Within r2SCAN+U, Ca$_{2}$FeO$_{3}$Cl in P4/nmm is found to have a shear modulus of elasticity of 45.2 GPa, a Young's modulus E of 111 GPa, a Poisson's ratio σ of 0.23, a volumetric mass density of 3.61 g/cc, a hydrostatic bulk modulus of 57.8 GPa and a universal anisotropy index A^U of 1.3.

Within r²SCAN, La$_{4}$YAg in P4/mmm is found to have a shear modulus of elasticity of 19.5 GPa, a Young's modulus E of 48.5 GPa, a Poisson's ratio σ of 0.24, a volumetric mass density of 6.07 g/cc, a hydrostatic bulk modulus of 31.4 GPa and a universal anisotropy index A^U of 0.85.

NaGaSiO4 in P63 was studied in r²SCAN, where its shear modulus of elasticity equals 35.1 GPa, its Young's modulus E equals 86.6 GPa, its Poisson's ratio σ equals 0.23, its volumetric mass density equals 3.39 g/cc, its hydrostatic bulk modulus equals 52.8 GPa and its universal anisotropy index A^U equals 0.18.

Sr4CoSbO8 in Cmmm was studied in r2SCAN+U, where its shear modulus of elasticity equals 63.1 GPa, its Young's modulus E equals 160 GPa, its Poisson's ratio σ equals 0.27, its volumetric mass density equals 5.55 g/cc, its hydrostatic bulk modulus equals 113 GPa and its universal anisotropy index A^U equals 0.18.

SrIrN in P4$_{2}$/mmc was studied in r²SCAN, where its shear modulus of elasticity equals 57.5 GPa, its Young's modulus E equals 149 GPa, its Poisson's ratio σ equals 0.29, its volumetric mass density equals 8.76 g/cc, its hydrostatic bulk modulus equals 105 GPa and its universal anisotropy index A^U equals 3.4.

Ba$_{3}$MgIn in Cmcm was studied in r²SCAN, where its shear modulus of elasticity equals 10.1 GPa, its Young's modulus E equals 24.6 GPa, its Poisson's ratio σ equals 0.22, its volumetric mass density equals 4.07 g/cc, its hydrostatic bulk modulus equals 14.5 GPa and its universal anisotropy index A^U equals 0.53.

As measured, PtS2 (P-3m1) has a density of 7.85 g/cm³ (300 K). Within r²SCAN, PtS2 in Pnma is found to have a shear modulus of elasticity of 44.5 GPa, a Young's modulus E of 114 GPa, a Poisson's ratio σ of 0.28, a volumetric mass density of 7.69 g/cc, a hydrostatic bulk modulus of 83.7 GPa and a universal anisotropy index A^U of 0.67.

Fe$_{3}$In$_{2}$S$_{2}$ in R$\bar{3}$m was studied in r²SCAN, where its shear modulus of elasticity equals 42.0 GPa, its Young's modulus E equals 102 GPa, its Poisson's ratio σ equals 0.21, its volumetric mass density equals 6.40 g/cc, its hydrostatic bulk modulus equals 56.4 GPa and its universal anisotropy index A^U equals 0.32.

Within GGA-PBEsol, Rh3In5SiTe in Fmm2 is found to have a shear modulus of elasticity of 50 GPa and a Young's modulus E of 131 GPa.

Within r²SCAN, MgHfNiZn in F$\bar{4}$3m is found to have a shear modulus of elasticity of 54.4 GPa, a Young's modulus E of 141 GPa, a Poisson's ratio σ of 0.30, a volumetric mass density of 8.64 g/cc, a hydrostatic bulk modulus of 116 GPa and a universal anisotropy index A^U of 0.78.

Within r²SCAN, BaNbO$_{3}$ in P6$_{3}$/mmc is found to have a shear modulus of elasticity of 75 GPa and a Young's modulus E of 193 GPa.

BaGe$_{2}$P$_{2}$ in P4$_{2}$mc was studied in r²SCAN, where its shear modulus of elasticity equals 35 GPa and its Young's modulus E equals 86 GPa.

B1 CaTe was studied in r2SCAN+rVV10, where its shear modulus of elasticity equals 27 GPa and its Young's modulus E equals 68 GPa.

When KNi(H2O)2Al2(PO4)3 (monoclinic) is measured, the density is 2.865 g/cm³ (single crystal, calculated from X-ray cell). Within r2SCAN+U, KNiAl$_{2}$(PO$_{4}$)$_{3}$·2H$_{2}$O in C2/c is found to have a shear modulus of elasticity of 40.6 GPa, a Young's modulus E of 105 GPa, a Poisson's ratio σ of 0.29, a volumetric mass density of 2.88 g/cc, a hydrostatic bulk modulus of 83.5 GPa and a universal anisotropy index A^U of 0.60.

Mo$_{3}$B$_{2}$ in P4/mbm was studied in r²SCAN, where its shear modulus of elasticity equals 186 GPa and its Young's modulus E equals 467 GPa.

TbGa2 in P6/mmm was studied in r²SCAN, where its shear modulus of elasticity equals 64.1 GPa, its Young's modulus E equals 153 GPa, its Poisson's ratio σ equals 0.19, its volumetric mass density equals 7.93 g/cc, its hydrostatic bulk modulus equals 80.3 GPa and its universal anisotropy index A^U equals 0.16.

Nd$_{2}$Ni$_{12}$P$_{7}$ in P$\bar{6}$ was studied in r²SCAN, where its shear modulus of elasticity equals 77.9 GPa, its Young's modulus E equals 204 GPa, its Poisson's ratio σ equals 0.31, its volumetric mass density equals 7.61 g/cc, its hydrostatic bulk modulus equals 176 GPa and its universal anisotropy index A^U equals 0.03.

Co$_{7}$(HPO$_{4}$)$_{4}$(PO$_{4}$)$_{2}$ in P$\bar{1}$ was studied in r2SCAN+U, where its shear modulus of elasticity equals 50.9 GPa, its Young's modulus E equals 133 GPa, its Poisson's ratio σ equals 0.31, its volumetric mass density equals 3.88 g/cc, its hydrostatic bulk modulus equals 113 GPa and its universal anisotropy index A^U equals 0.23.

Within r²SCAN, Co$_{2}$Pd$_{11}$In$_{3}$S$_{2}$ in I4/mmm is found to have a shear modulus of elasticity of 43 GPa and a Young's modulus E of 117 GPa.

Zr$_{5}$AgSb$_{3}$ in P6$_{3}$/mcm was studied in r²SCAN, where its shear modulus of elasticity equals 64.9 GPa, its Young's modulus E equals 165 GPa, its Poisson's ratio σ equals 0.27, its volumetric mass density equals 7.99 g/cc, its hydrostatic bulk modulus equals 121 GPa and its universal anisotropy index A^U equals 0.25.

LiSrB$_{3}$S$_{6}$ in Cc was studied in r²SCAN, where its shear modulus of elasticity equals 11.0 GPa, its Young's modulus E equals 28.9 GPa, its Poisson's ratio σ equals 0.31, its volumetric mass density equals 2.28 g/cc, its hydrostatic bulk modulus equals 23.5 GPa and its universal anisotropy index A^U equals 1.7.

Within r²SCAN, Ca$_{2}$Ni$_{4}$Ge$_{3}$As in P4mm is found to have a shear modulus of elasticity of 45.2 GPa, a Young's modulus E of 117 GPa, a Poisson's ratio σ of 0.30, a volumetric mass density of 6.18 g/cc, a hydrostatic bulk modulus of 97.5 GPa and a universal anisotropy index A^U of 0.42.

Within r²SCAN, La$_{2}$MgZn$_{2}$ in Cmmm is found to have a shear modulus of elasticity of 15.8 GPa, a Young's modulus E of 41.6 GPa, a Poisson's ratio σ of 0.32, a volumetric mass density of 5.43 g/cc, a hydrostatic bulk modulus of 35.0 GPa and a universal anisotropy index A^U of 2.7.

Within r²SCAN, Cu$_{8}$Ga$_{2}$Si in C2/m is found to have a shear modulus of elasticity of 49.9 GPa, a Young's modulus E of 135 GPa, a Poisson's ratio σ of 0.35, a volumetric mass density of 8.46 g/cc, a hydrostatic bulk modulus of 150 GPa and a universal anisotropy index A^U of 2.1.

Within r2SCAN+rVV10, C$_{11}$H$_{11}$CuNO$_{7}$ in P$\bar{1}$ is found to have a shear modulus of elasticity of 10.0 GPa, a Young's modulus E of 26.1 GPa, a Poisson's ratio σ of 0.31, a volumetric mass density of 1.94 g/cc, a hydrostatic bulk modulus of 16.5 GPa and a universal anisotropy index A^U of 4.2.

Mg2Zr5O12 in P-1 was studied in r²SCAN, where its shear modulus of elasticity equals 76 GPa and its Young's modulus E equals 200 GPa.

Ti8ON3 in C2/m was studied in r²SCAN, where its shear modulus of elasticity equals 83 GPa and its Young's modulus E equals 218 GPa.

CuBS$_{2}$ in P$\bar{4}$m2 was studied in r²SCAN, where its shear modulus of elasticity equals 68 GPa and its Young's modulus E equals 171 GPa.

Th2Fe17 in R-3m was studied in r²SCAN, where its shear modulus of elasticity equals 57 GPa and its Young's modulus E equals 149 GPa.

Within r²SCAN, Cu$_{3}$MoS$_{4}$ in P$\bar{4}$3m is found to have a shear modulus of elasticity of 17.6 GPa, a Young's modulus E of 46.3 GPa, a Poisson's ratio σ of 0.32, a volumetric mass density of 4.25 g/cc, a hydrostatic bulk modulus of 42.3 GPa and a universal anisotropy index A^U of 0.04.

Within r²SCAN, Ag$_{3}$SiP$_{7}$ in P2$_{1}$/m is found to have a shear modulus of elasticity of 39.9 GPa, a Young's modulus E of 103 GPa, a Poisson's ratio σ of 0.29, a volumetric mass density of 4.58 g/cc, a hydrostatic bulk modulus of 79.8 GPa and a universal anisotropy index A^U of 1.2.

Zr$_{2}$CuZn in P4/mmm was studied in r²SCAN, where its shear modulus of elasticity equals 24.8 GPa, its Young's modulus E equals 69.6 GPa, its Poisson's ratio σ equals 0.40, its volumetric mass density equals 7.25 g/cc, its hydrostatic bulk modulus equals 118 GPa and its universal anisotropy index A^U equals 2.7.